SCAN predicts that cubic perovskite KMnF3 in Pm-3m, no. 221 (remark: in its own antiferromagnetic order) has a magnetic moment of 0.00 μB per atom. r2SCAN meta-GGA predicts that LaPdAsO in P4/nmm, no. 129 has a La 5d PDOS per atom integrated over occupied states of 1.4, a centre of gravity of the occupied La 5d states with respect to the Fermi energy of -4.18 eV, a La 4f PDOS per atom integrated over occupied states of 0.2, a centre of gravity of the occupied La 4f states with respect to the Fermi energy of -3.34 eV, a Pd 4d PDOS per atom integrated over occupied states of 9.2 and a centre of gravity of the occupied Pd 4d states with respect to the Fermi energy of -3.78 eV. HSE06 + spin-orbit coupling predicts that Cd3Te2Se in Cc, no. 9 has a carrier concentration n = p in the undoped material at 900 K of 8.2e+15 cm⁻³. r2SCAN meta-GGA gives Co2CuAl3 in P4/mmm, no. 123 a reflectance at a wavelength of 450 nm of 39 %, a reflectance at a wavelength of 550 nm of 45 %, a reflectance at a wavelength of 633 nm of 52 % and a reflectance at a wavelength of 650 nm of 54 %.